compound & symmetry & functional & remark & result \\
\hline
AuCs$_{2}$IF$_{8}$ & Immm & r²SCAN & - & bulk modulus 22 GPa \\
Ni$_{2}$PtY$_{3}$ & P4/mmm & MACE-MPA-0 (machine-learned potential) & without LO-TO splitting & highest zone-center phonon 149 cm-1 \\